First-principles data

Ag1 Hf2 Pd9 (P4/mmm) was studied in r²SCAN, where its σ_abs/V for a small spherical nanoparticle in water at λ = 400–700 nm equals 9.8 μm²/μm³ and its σ_abs/V for a small spherical nanoparticle in water at λ = 700–1350 nm equals 5.4 μm²/μm³. Within r²SCAN, Al1 Fe2 Ni3 (Cmmm) is found to have an EFG Vzz (Al) of 0.20 ×10²¹ V/m², an EFG asymmetry (Al) of 0.45, an Al NQCC (absolute value) of 0.694 MHz and a highest NQR transition frequency for Al of 0.201 MHz. Within r²SCAN, Ba1 Mg1 Sn1 (P63/mmc) is found to have a mean net atomic charge of Ba from Bader analysis of 1.24 e, a mean net atomic charge of Mg from Bader analysis of 1.28 e and a mean net atomic charge of Sn from Bader analysis of -2.53 e. Within r²SCAN, In8 Sr2 Zn1 (P4/mmm) is found to have a shear modulus of 18.1 GPa, a Young's modulus of 47.1 GPa, a Poisson's ratio of 0.30, a density of 6.50 g/cm3, a bulk modulus of 39.1 GPa and a universal anisotropy index A^U of 0.02. Br9 C2 La5 (Pnma) was studied in r2SCAN+rVV10 shifted to the HSE06 gap, where its n∞ equals 2.26, its optical permittivity ε_opt equals 5.12, its RI at 589 nm equals 2.49, its birefringence in the long-wavelength limit equals 0.150, its birefringence (λ = 589 nm) equals 0.282 and its lowest photon energy with direct absorption coefficient α_dir ≥ 1 μm⁻¹ equals 2.57 eV. Within HSE06 with spin–orbit coupling, valence-band holes in calcium chloride (P42/mnm) is found to have a thermoelectric power (TEP) at room temperature with doping of 1e+18 per cubic centimetre of 586 μV/K, a thermoelectric power (TEP) at room temperature with doping of 1e+19 per cubic centimetre of 388 μV/K, a thermoelectric power (TEP) at room temperature with doping of 1e+20 per cubic centimetre of 199 μV/K and a thermoelectric power (TEP) at room temperature with doping of 1e+21 per cubic centimetre of 68 μV/K. Within r2SCAN+rVV10, Pnma MoO3(100) on Ibam SiSe2(010) is found to have a work of separation W_sep of 0.152 J m⁻², a shortest interatomic distance across the interface of 3.12 angstrom and a dipole-induced potential shift at the interface of 1.09 eV. Within r²SCAN, a Pd2 Pt5 Zr1(1 1 4) slab (I4/mmm) (Pd2 Pt5 Zr1 termination above Pd2 Pt5 Zr1) is found to have a half the trace of the surface stress tensor (tensile positive) of 3.7 N/m. Within r2SCAN+rVV10, Ba3 Ca2 Sr1 Te6 (C2/m) (600 K) is found to have a third-order force as a percentage of the second-order force for classical thermal displacements of 28, a percentage contribution of four-phonon processes to the scattering of heat-carrying phonons of 17 and a wave-like tunneling share of κL in percent of 11. Ca4 In1 P2 Sn1 (Amm2) was studied in r2SCAN+rVV10, where its unscreened Drude plasma energy equals 2.41 eV, its unscreened plasma energy (minimum over polarisation directions) equals 0.59 eV, its lowest-energy plasmon equals 12.97 eV, its solar absorptance at zero transmittance equals 51 %, its visible light transmittance of a 10 nm film equals 33 % and its hyperbolic spectral bandwidth Δ(ħω) equals 0.98 eV. Within r2SCAN+rVV10, Pt1 S4 Sn1 (C2/m) is found to have an average vibrational frequency of the platinum atoms of 154 cm^-1, an average vibrational frequency of the tin atoms of 146 cm^-1 and an average vibrational frequency of the sulfur atoms of 278 cm^-1. Within r2SCAN+rVV10 with HSE06 band edges, a S substitutional on Se in Na3 Se4 Si1 (P21/c) (4e site, x = 0.34, y = 0.23, z = 0.44, in the growth limit that most favours the defect) (remark: further charges may be stable) is found to have a defect formation energy with EF halfway between the VBM and CBM of 0.05 eV. Pd2 Te3 (P-3m1) was studied in r2SCAN+rVV10, where its average self-force constant of Pd equals 107 N/m and its average self-force constant of Te equals 89 N/m. Within LDA, Zn3Hg2Te5 (R3m) (remark: doubtful: the gap is so narrow that the bands may be inverted) is found to have an orientationally averaged effective hole mass (harmonic average) of 0.070 m_0. Within r2SCAN+U, trirutile Cr2TeO6 is found to have an E_above_hull of 0.0 meV per atom, a density of 5.79 g/cm3 and a formation energy E_f calculated with spin–orbit coupling (SOC) of -1.898 eV atom⁻¹. HfSiTe (I4/mmm) was studied in r2SCAN+D4, where its shear modulus equals 38 GPa and its Young's modulus equals 90 GPa.